DFT results

According to r2SCAN, Fe₂Pd₇Pt₂ in P1̄ has a mean net atomic charge of Fe from Bader analysis of 0.89 e, a mean net atomic charge of Pd from Bader analysis of -0.12 e and a mean net atomic charge of Pt from Bader analysis of -0.48 e.

According to r2SCAN, LiPbScO₄ in Imma has a mean net atomic charge of Li from Bader analysis of 0.92 e, a mean net atomic charge of Pb from Bader analysis of 2.07 e, a mean net atomic charge of Sc from Bader analysis of 2.10 e and a mean net atomic charge of O from Bader analysis of -1.27 e.

At the r2SCAN+U level, NiCo2Mn3(PO4)6 in P1 shows a mean net atomic charge of Ni from Bader analysis of 1.47 e, a mean net atomic charge of Co from Bader analysis of 1.52 e, a mean net atomic charge of Mn from Bader analysis of 2.14 e, a mean net atomic charge of P from Bader analysis of 3.90 e and a mean net atomic charge of O from Bader analysis of -1.43 e.

According to r2SCAN, Rh₅SnSi in P4/mmm has a mean net atomic charge of Rh from Bader analysis of -0.37 e, a mean net atomic charge of Sn from Bader analysis of 0.90 e and a mean net atomic charge of Si from Bader analysis of 0.95 e.

According to r2SCAN+rVV10, RbAg₂Br₆ in C2/m has a mean net atomic charge of Rb from Bader analysis of 0.84 e, a mean net atomic charge of Ag from Bader analysis of 0.56 e and a mean net atomic charge of Br from Bader analysis of -0.33 e.

At the r2SCAN level, Ca₆IrPt in P3̄1c shows a mean net atomic charge of Ca from Bader analysis of 1.10 e, a mean net atomic charge of Ir from Bader analysis of -3.57 e and a mean net atomic charge of Pt from Bader analysis of -3.03 e.

According to r2SCAN+rVV10, K₂SiAs₂ in Ibam has a mean net atomic charge of K from Bader analysis of 0.78 e, a mean net atomic charge of Si from Bader analysis of 1.12 e and a mean net atomic charge of As from Bader analysis of -1.34 e.

At the r2SCAN+rVV10 level, Ba2Pd2Ga in R-3m shows a mean net atomic charge of Ba from Bader analysis of 0.78 e, a mean net atomic charge of Pd from Bader analysis of -0.88 e and a mean net atomic charge of Ga from Bader analysis of 0.18 e.

At the r2SCAN level, K₃GdF₆ in P2₁/c shows a mean net atomic charge of K from Bader analysis of 0.90 e, a mean net atomic charge of Gd from Bader analysis of 2.30 e and a mean net atomic charge of F from Bader analysis of -0.83 e.

At the r2SCAN+rVV10 level, GaSbCl₆ in P2₁/c shows a mean net atomic charge of Ga from Bader analysis of 1.65 e, a mean net atomic charge of Sb from Bader analysis of 1.68 e and a mean net atomic charge of Cl from Bader analysis of -0.55 e.

At the r2SCAN+U+rVV10 level, Tl₃CoCl₆ in Cmc2₁ shows a mean net atomic charge of Tl from Bader analysis of 0.84 e, a mean net atomic charge of Co from Bader analysis of 1.23 e and a mean net atomic charge of Cl from Bader analysis of -0.63 e.

According to r2SCAN, Ca₂Cu₃AuSn₄ in P4̄m2 has a mean net atomic charge of Ca from Bader analysis of 1.43 e, a mean net atomic charge of Cu from Bader analysis of -0.41 e, a mean net atomic charge of Au from Bader analysis of -1.04 e and a mean net atomic charge of Sn from Bader analysis of -0.15 e.

At the r2SCAN+rVV10 level, Sr₄PSe₂Cl in I4/mmm shows a mean net atomic charge of Sr from Bader analysis of 1.49 e, a mean net atomic charge of P from Bader analysis of -2.03 e, a mean net atomic charge of Se from Bader analysis of -1.51 e and a mean net atomic charge of Cl from Bader analysis of -0.89 e.

According to r2SCAN, Ca₈LaPd₆ in R3̄ has a mean net atomic charge of Ca from Bader analysis of 1.28 e, a mean net atomic charge of La from Bader analysis of 1.33 e and a mean net atomic charge of Pd from Bader analysis of -1.92 e.

According to r2SCAN+rVV10, KPtPaTe₃ in Cmcm has a mean net atomic charge of K from Bader analysis of 0.80 e, a mean net atomic charge of Pt from Bader analysis of -0.75 e, a mean net atomic charge of Pa from Bader analysis of 1.86 e and a mean net atomic charge of Te from Bader analysis of -0.64 e.

According to r2SCAN, Ca₂Zn₁₆Al in R3m has a mean net atomic charge of Ca from Bader analysis of 1.35 e, a mean net atomic charge of Zn from Bader analysis of -0.20 e and a mean net atomic charge of Al from Bader analysis of 0.54 e.

At the r2SCAN+rVV10 level, BaSnOS in Pbcm shows a mean net atomic charge of Ba from Bader analysis of 1.51 e, a mean net atomic charge of Sn from Bader analysis of 1.11 e, a mean net atomic charge of O from Bader analysis of -1.36 e and a mean net atomic charge of S from Bader analysis of -1.26 e.

At the r2SCAN level, MnAsO₂At in P2₁/m shows a mean net atomic charge of Mn from Bader analysis of 1.39 e, a mean net atomic charge of As from Bader analysis of 1.69 e, a mean net atomic charge of O from Bader analysis of -1.27 e and a mean net atomic charge of At from Bader analysis of -0.53 e.

At the r2SCAN level, Ca₂RuPtSn₄ in Amm2 shows a mean net atomic charge of Ca from Bader analysis of 1.38 e, a mean net atomic charge of Ru from Bader analysis of -1.07 e, a mean net atomic charge of Pt from Bader analysis of -1.54 e and a mean net atomic charge of Sn from Bader analysis of -0.04 e.

According to r2SCAN+rVV10, Au(SeO₃)Cl in P1̄ has a mean net atomic charge of Au from Bader analysis of 1.18 e, a mean net atomic charge of Se from Bader analysis of 2.09 e, a mean net atomic charge of Cl from Bader analysis of -0.38 e and a mean net atomic charge of O from Bader analysis of -0.96 e.

According to r2SCAN+rVV10, HgIn₄Se₃ in Pmn2₁ has a mean net atomic charge of Hg from Bader analysis of -0.51 e, a mean net atomic charge of In from Bader analysis of 0.80 e and a mean net atomic charge of Se from Bader analysis of -0.90 e.

At the r2SCAN level, SrZrF6 in Fm-3m shows a mean net atomic charge of Sr from Bader analysis of 1.77 e, a mean net atomic charge of Zr from Bader analysis of 2.90 e and a mean net atomic charge of F from Bader analysis of -0.78 e.

At the r2SCAN level, Ce3O3S2 in Pnma shows a mean net atomic charge of Ce from Bader analysis of 2.13 e, a mean net atomic charge of O from Bader analysis of -1.28 e and a mean net atomic charge of S from Bader analysis of -1.27 e.

According to r2SCAN, Fe₂CoPt₉ in P4/mmm has a mean net atomic charge of Fe from Bader analysis of 1.05 e, a mean net atomic charge of Co from Bader analysis of 0.78 e and a mean net atomic charge of Pt from Bader analysis of -0.32 e.

At the r2SCAN level, MgHfRhIn in P4mm shows a mean net atomic charge of Mg from Bader analysis of 1.56 e, a mean net atomic charge of Hf from Bader analysis of 1.36 e, a mean net atomic charge of Rh from Bader analysis of -1.94 e and a mean net atomic charge of In from Bader analysis of -0.97 e.

According to r2SCAN, MgZn₂O₃ in Immm has a mean net atomic charge of Mg from Bader analysis of 1.75 e, a mean net atomic charge of Zn from Bader analysis of 1.32 e and a mean net atomic charge of O from Bader analysis of -1.46 e.

At the r2SCAN+rVV10 level, Tm₅Sb₃ in P6₃/mcm shows a mean net atomic charge of Tm from Bader analysis of 1.19 e and a mean net atomic charge of Sb from Bader analysis of -1.98 e.

According to r2SCAN, Sr₂Rh₃Sn in R3̄m has a mean net atomic charge of Sr from Bader analysis of 1.28 e, a mean net atomic charge of Rh from Bader analysis of -0.86 e and a mean net atomic charge of Sn from Bader analysis of 0.03 e.

At the r2SCAN level, V₄Rh₅As₅ in I4̄ shows a mean net atomic charge of V from Bader analysis of 1.26 e, a mean net atomic charge of Rh from Bader analysis of -0.70 e and a mean net atomic charge of As from Bader analysis of -0.31 e.

At the r2SCAN+U level, RbMnHP3O10 in C2 shows a mean net atomic charge of Rb from Bader analysis of 0.93 e, a mean net atomic charge of Mn from Bader analysis of 1.98 e, a mean net atomic charge of H from Bader analysis of 0.67 e, a mean net atomic charge of P from Bader analysis of 3.88 e and a mean net atomic charge of O from Bader analysis of -1.52 e.

At the r2SCAN+rVV10 level, Na₂BeBr₄ in Pnma shows a mean net atomic charge of Na from Bader analysis of 0.88 e, a mean net atomic charge of Be from Bader analysis of 1.69 e and a mean net atomic charge of Br from Bader analysis of -0.86 e.

According to r2SCAN, LiMg₂In₃ in Cmmm has a mean net atomic charge of Li from Bader analysis of 0.87 e, a mean net atomic charge of Mg from Bader analysis of 1.44 e and a mean net atomic charge of In from Bader analysis of -1.25 e.